Calculated properties

According to r²SCAN, Ta6VW intermetallic (Cmmm) has a nearest neighbours (Ta–Ta) of 2.81 Å, a nearest neighbours (Ta–W) of 2.81 Å and a nearest neighbours (Ta–V) of 2.83 Å.
According to r2SCAN's bands fitted to HSE06's (with spin-orbit coupling), potassium titanium tantalum oxide (KTiTaO5) (Pnma) (temperature: 300, bands: hse06, carriers: holes, doping: 19) has a band gap of the bands used, in HSE06 with spin-orbit coupling of 4.77 eV.